Computed values

Within r²SCAN+rVV10 with HSE06 band edges, orthorhombic Ba3P4(010)/tetragonal AlGaAs2(100) [zincblende (110)] is found to have a valence band offset ΔEv (positive if lower in AlGaAs2) of 0.62 eV and a conduction band offset ΔEc (positive if lower in AlGaAs2) of -0.06 eV. tetragonal Cu2ZnGeSe4(101)/orthorhombic Ag2BaSnSe4(001) was studied in r²SCAN+rVV10 with HSE06 band edges, where its valence band offset ΔEv (positive if lower in Ag2BaSnSe4) equals -0.62 eV and its conduction band offset ΔEc (positive if lower in Ag2BaSnSe4) equals -0.70 eV. I-42d ZnSiAs2(110) on F-43m GaP(110) was studied in r²SCAN+rVV10 (remark: not checked against measurements), where its valence band offset ΔEv (positive if lower in GaP) equals 0.35 eV and its conduction band offset ΔEc (positive if lower in GaP) equals -0.10 eV. β-TeO3(10-11)/cubic Si(111) was studied in r²SCAN+rVV10 with HSE06 band edges, where its valence band offset ΔEv (positive if lower in Si) equals -2.53 eV and its conduction band offset ΔEc (positive if lower in Si) equals -0.50 eV. Within r²SCAN+rVV10 with HSE06 band edges, Pnma Sb2Se3(100) on Cmcm SnSe(010) is found to have a valence band offset ΔEv (positive if lower in SnSe) of -1.05 eV and a conduction band offset ΔEc (positive if lower in SnSe) of -0.20 eV. hexagonal CuScO2(11-20)/cubic Si(110) was studied in r²SCAN+rVV10 with HSE06 band edges, where its valence band offset ΔEv (positive if lower in Si) equals -1.17 eV and its conduction band offset ΔEc (positive if lower in Si) equals 1.37 eV. Within r²SCAN+rVV10 with HSE06 band edges, tetragonal CdGeAs2(110)/chalcopyrite MgGeAs2(110) (remark: not checked against measurements) is found to have a valence band offset ΔEv (positive if lower in MgGeAs2) of 0.38 eV and a conduction band offset ΔEc (positive if lower in MgGeAs2) of -0.68 eV. Within r²SCAN+rVV10 with HSE06 band edges, R3m MoS2(0001) on F-43m GaAs(110) is found to have a valence band offset ΔEv (positive if lower in GaAs) of -0.491 eV and a conduction band offset ΔEc (positive if lower in GaAs) of -0.386 eV. L-Mg2NF(001)/rhombohedral KErS2(10-14) was studied in r²SCAN+rVV10 with HSE06 band edges (remark: 4f levels left out), where its valence band offset ΔEv (positive if lower in KErS2) equals 0.344 eV and its conduction band offset ΔEc (positive if lower in KErS2) equals 0.817 eV. Within r²SCAN+rVV10 with dielectric-dependent hybrid r²SCAN band edges, I-42d AgAlSe2(110) on I-42d AgInS2(110), fit 2 (remark: not checked against measurements) is found to have a valence band offset ΔEv (positive if lower in AgInS2) of -0.07 eV and a conduction band offset ΔEc (positive if lower in AgInS2) of 0.95 eV. F-43m ZnS(111)A on P-3m1 AgScSe2(10-10) was studied in r²SCAN+rVV10 with HSE06 band edges, where its valence band offset ΔEv (positive if lower in AgScSe2) equals -1.75 eV and its conduction band offset ΔEc (positive if lower in AgScSe2) equals 0.299 eV. rhombohedral AlF3(11-20)/orthorhombic antiperovskite Sr3SiO(100) was studied in r²SCAN+rVV10 with HSE06 band edges, where its valence band offset ΔEv (positive if lower in Sr3SiO) equals -8.22 eV and its conduction band offset ΔEc (positive if lower in Sr3SiO) equals 1.84 eV. cubic CsBr(110)/orthorhombic AlInN2(100) [wurtzite (11-20)] was studied in r²SCAN+rVV10 with HSE06 band edges, where its valence band offset ΔEv (positive if lower in AlInN2) equals -1.14 eV and its conduction band offset ΔEc (positive if lower in AlInN2) equals 1.91 eV. Within r²SCAN+rVV10 with HSE06 band edges, orthorhombic BiVO4(010)/trigonal BaMg2P2(0001) is found to have a valence band offset ΔEv (positive if lower in BaMg2P2) of -2.82 eV. rock-salt MgO(100)/hexagonal AlN(10-10) was studied in r²SCAN+rVV10 (remark: this method missed its lab check), where its valence band offset ΔEv (positive if lower in AlN) equals -0.92 eV and its conduction band offset ΔEc (positive if lower in AlN) equals -0.05 eV. As measured, the interface of AlN with MgO has a valence band offset of 0.2 eV (AlN's edge is the higher, film, XPS) and a conduction band offset of 1.5 eV (MgO's edge is the higher, film, XPS). Within r²SCAN+rVV10 with HSE06 band edges, half-Heusler YNiSb(100)/cubic Ge(100) is found to have a valence band offset ΔEv (positive if lower in Ge) of -0.14 eV and a conduction band offset ΔEc (positive if lower in Ge) of -0.41 eV.